Computed values

When HfNi₁₅Zn₄ in P4/mmm, No. 123 is calculated with DFT (r2SCAN), the unit cell volume is 226.8 Å³ and the number of formula units Z is 1.
We ran r2SCAN+U on AsCs₄F₁₅Mn₃ in P4/nmm, No. 129 and found that its unit cell volume is 790.3 Å³ and its number of formula units Z is 2.
We ran DFT (r2SCAN) on Cu₂HgSe₄Si in I4̄2m, No. 121 and found that its unit cell volume (Z = 2) is 360.3 Å³ and its volume per atom is 22.52 Å³.
We ran r2SCAN+rVV10 on zircon-type scandium arsenate and found that its unit cell volume is 274.3 Å³, its number of formula units Z is 4 and its volume per atom is 11.43 Å³.
We ran EAM (force field) on Ti4CuAg in P4/mmm and found that its unit cell volume is 101.0 Å³, its number of atoms in the cell is 6 and its volume per atom is 16.83 Å³.
When AlAsGaIn₂P₃ in Pmm2, No. 25 is calculated with DFT (PBE), the unit cell volume is 193.5 Å³, the number of formula units Z is 1 and the volume per atom is 24.18 Å³.
When MoSe₃TeW in P3m1, No. 156 is calculated with PBE+D3(BJ), the unit cell volume is 248.9 Å³, the number of formula units Z is 2 and the volume per atom is 20.75 Å³.
When Ru₂S₆Sr in P3̄1m, No. 162 is calculated with DFT-LDA, the unit cell volume is 164.6 Å³ and the number of formula units Z is 1.
We ran DFT (PBE) on BaCu2Se2 in Pnma and found that its unit cell volume (Z = 4) is 441.6 Å³ and its volume per atom is 22.08 Å³.
We ran DFT (r2SCAN) on AcTaO4 in I41/a and found that its unit cell volume is 367.2 Å³ and its number of atoms in the cell is 24.
When BeLiP in P4/nmm, No. 129 is calculated with DFT-LDA, the unit cell volume is 74.39 Å³ and the number of atoms in the cell is 6.
We ran DFT (PBEsol) on NiI (nickel monoiodide) in Fm3̄m, No. 225 and found that its unit cell volume (Z = 4) is 152.1 Å³.
We ran DFT (PBEsol) on Sn4S3Te in Cmmm and found that its unit cell volume is 405.0 Å³ and its number of formula units Z is 2.
When FeSi-type ruthenium monosilicide in P2₁3, No. 198 is calculated with DFT-LDA, the unit cell volume (8 atoms) is 101.4 Å³.
When Cs₂O (cesium oxide) in Fm3̄m, No. 225 is calculated with DFT-LDA, the unit cell volume is 335.2 Å³ and the number of atoms in the cell is 12.
When AsIn₄PSb₂ in R3m, No. 160 is calculated with hybrid DFT (HSE06), the unit cell volume (hexagonal axes) is 743.3 Å³, the number of formula units Z is 3 and the volume per atom is 30.97 Å³.